Computed values

Pt$_4$SeS$_3$ (space group I$\bar{4}$2m, tetragonal) / DFT (r2SCAN) / magnetic moment 0.00 μB/formula unit
TmNaS$_2$ (space group R$\bar{3}$m, rhombohedral) / DFT (r2SCAN) (remark: 4f moments left out) / magnetic moment 0.00 μB/formula unit
CuSrO$_2$ (space group Cmcm, orthorhombic) / mBEEF (remark: other calculations of this phase find no net moment) / magnetic moment 0.98 μB/formula unit
Zr2ScFe3Pt6 (space group C2/m) / DFT-PBEsol (remark: another spin order may be lower) / magnetic moment 6.45 μB/formula unit
NiMn$_2$O$_3$ (space group P$\bar{3}$m1, trigonal) / hybrid DFT (HSE06) (remark: another spin order may be lower) / magnetic moment 12.00 μB/formula unit
AgPd$_3$Sr$_2$ (space group P6$_3$/mmc, hexagonal) / DFT (r2SCAN) / magnetic moment 0.00 μB/formula unit
Al$_5$Pt$_2$Ir$_7$Zr$_3$Ba$_2$ (space group P4mm, tetragonal) / DFT (r2SCAN) / magnetic moment 0.00 μB/formula unit
Al$_3$CoRhIr (space group P4mm, tetragonal) / HSEsol (remark: another spin order may be lower) / magnetic moment 0.75 μB/formula unit
VZnN$_2$ (space group I$\bar{4}$2d, tetragonal) / DFT (r2SCAN) / magnetic moment 0.99 μB/formula unit
ZnRb$_2$Sb$_2$Te$_5$ (space group P2$_1$/m, monoclinic) / HSEsol / magnetic moment 0.00 μB/formula unit
Al$_9$Co$_{10}$Mn (space group P2$_1$/m, monoclinic) / DFT (r2SCAN) (remark: the magnetic order is undecided) / magnetic moment 0.00 μB/formula unit
Eu3Cu2Se4 (space group R-3m) / hybrid DFT (HSE06) (remark: the magnetic order is undecided) / magnetic moment 21.00 μB/formula unit
SrCu2Mn2S4 (space group P2/m) / DFT (r2SCAN) / magnetic moment 0.00 μB/formula unit
RhV2O5 (space group P1) / r²SCAN+U (remark: the magnetic order is undecided) / magnetic moment 3.00 μB/formula unit
Au$_2$BaSi$_2$ (space group I4/mmm, tetragonal) / DFT (r2SCAN) / magnetic moment 0.00 μB/formula unit
Ti3Nb2Mo (space group P21/m) / DFT (r2SCAN) / magnetic moment 0.00 μB/formula unit
Nd2Zn2Ga3 (space group Cmcm) / DFT (r2SCAN) (remark: 4f moments left out) / magnetic moment 0.00 μB/formula unit
Sm2Mn2O7 (space group Fd-3m) / DFT (r2SCAN) (remark: 4f moments left out) / magnetic moment 6.00 μB/formula unit
Sn$_3$CrP$_4$ (space group P2$_1$, monoclinic) / r²SCAN+rVV10 (remark: the magnetic order is undecided) / magnetic moment 2.2 μB/formula unit
RhCaSi (space group P4/nmm, tetragonal) / DFT (r2SCAN) / magnetic moment 0.00 μB/formula unit
Co$_5$Si (space group P$\bar{3}$m1, trigonal) / DFT (LDA) / magnetic moment 6.61 μB/formula unit
K2NiF4-type ZrBa$_2$S$_4$ / DFT (r2SCAN) / magnetic moment 0.00 μB/formula unit
CuNi$_3$ (space group P4/mmm, tetragonal) / r²SCAN+rVV10 (remark: other calculations of this phase find no net moment) / magnetic moment 1.91 μB/formula unit
B19 TiPd (space group Pmma) / revTPSS / magnetic moment 0.00 μB/formula unit
Re$_3$WON$_7$H$_4$ (space group Pmc2$_1$, orthorhombic) / r²SCAN+rVV10 / magnetic moment 0.00 μB/formula unit
Ni$_3$PO$_4$F$_3$ (space group R3, rhombohedral) / DFT (r2SCAN) / magnetic moment 0.00 μB/formula unit
Heusler SnPd$_2$Y / DFT (r2SCAN) / magnetic moment 0.00 μB/formula unit
MoZrS$_2$Te$_2$ (space group P$\bar{6}$m2, hexagonal) / MVS / magnetic moment 0.01 μB/formula unit
La2TiO5 (space group Pnma) / hybrid DFT (HSE06) / magnetic moment 0.00 μB/formula unit
CoEuSiN (space group P4/nmm, tetragonal) / DFT (r2SCAN) / magnetic moment 0.00 μB/formula unit
Li5ICl4 (space group R-3m) / DFT (r2SCAN) / magnetic moment 0.00 μB/formula unit
KY2CuS4 (space group Cmcm) / r²SCAN+rVV10 / magnetic moment 0.00 μB/formula unit